r²SCAN with HSE06 band edges predicts that a P dopant on a Si site (P_Si) in stetindite (cerium(IV) silicate) (remark: further charges may be stable; Its formation energy is below zero at every Fermi level, so either the crystal takes up this defect in bulk, or a competing phase that would limit it isn't listed) has an E(+1/0) - E_VBM of 2.42 eV and an E_CBM - E(+1/0) of 0.76 eV. DD-RSH-CAM predicts that a vacancy on the O sublattice (v_O) in BaAg2MgV2O8 (P-3) (6g site at (0.09, 0.33, 0.68)) has an E(+2/+1) - E_VBM of 2.58 eV and an E_CBM - E(+2/+1) of 3.21 eV. DD-RSH-CAM predicts that Sb on the La site (Sb_La) in La3SbS6 (Cmc21) (site 8b, x/a = 0.19, y/b = 0.4, z/c = 0.08) (remark: further charges may be stable) has an E(+2/+1) - E_VBM of 0.56 eV, an E_CBM - E(+2/+1) of 1.63 eV, an E(+1/0) - E_VBM of 0.66 eV and an E_CBM - E(+1/0) of 1.52 eV. hybrid DFT (HSE06) predicts that a F dopant on an O site (F_O) in CaBi2O4 (C2/c) (Wyckoff site 8f, x = 0.1, y = 0.06, z = 0.28) (remark: further charges may be stable) has an E(+1/-1) - E_VBM of 3.44 eV and an E_CBM - E(+1/-1) of 0.23 eV.